MoSbOF9 [P21/c], (10-2) surface, ending in F over F by r2SCAN+rVV10 => surface LUMO depth below the bulk conduction band minimum 0.13 eV, average surface stress (f_xx + f_yy)/2 (positive in tension) 0.0 N/m
cubic TiCoRhZn [F-43m] by r2SCAN with spin–orbit coupling => orbital contribution to the Rh magnetic moment with spins oriented along the a axis 0.004 Bohr magnetons
cubic HfIrPdIn [F-43m] by PET-OMAD-S (machine-learned potential) => isotropic shear modulus μ (Hill approximation) 24.82 GPa, Hill Young's modulus E_H 71.13 GPa, C11 177.8 GPa, C12 177.5 GPa, C44 81.97 GPa, Poisson's ratio from the Hill-averaged bulk and shear moduli 0.433
tetragonal SrAu2S4 [I41/a] by r2SCAN shifted to the HSE06 gap => calculated absorption threshold measured from the band-gap energy 0.39 eV, threshold energy for direct absorption of 10 per micrometer 2.25 eV, α at 589 nm (direct transitions only) 4.5 per μm, ideal solar conversion efficiency of a 0.5 micron thick PV cell without phonon-assisted absorption 19.7 %
trigonal La2Ag2SnSi [P3m1] by DFT (r2SCAN) => La 5d projected DOS at the Fermi level (states/eV per La atom) 0.21, La 4f projected DOS at the Fermi level (states/eV per La atom) 0.016, Ag 4d projected DOS at the Fermi level (states/eV per Ag atom) 0.020, Sn 5s projected DOS at the Fermi level (states/eV per Sn atom) 0.002, Sn 5p projected DOS at the Fermi level (states/eV per Sn atom) 0.062, Si 3p projected DOS at the Fermi level (states/eV per Si atom) 0.056
tetragonal SrMnSbF [P4/nmm] by DFT (r2SCAN) => stiffness coefficient c11 100 GPa, stiffness coefficient c12 22.1 GPa, stiffness coefficient c13 36.0 GPa, stiffness coefficient c33 64.4 GPa, stiffness coefficient c44 33.7 GPa, stiffness coefficient c66 25.7 GPa
triclinic C32H28CuN4O8 [P-1] by r2SCAN+rVV10 => Bader volume averaged over N sites 12.5 Å³, Bader volume averaged over H sites 6.5 Å³, Bader volume averaged over Cu sites 10.4 Å³, Bader volume averaged over C sites 9.2 Å³, Bader volume averaged over O sites 15.0 Å³
Ca2SeAt2 [R-3m] by r2SCAN+rVV10 => mean net atomic charge of Ca from Bader analysis 1.49 e, mean net atomic charge of Se from Bader analysis -1.53 e, mean net atomic charge of At from Bader analysis -0.73 e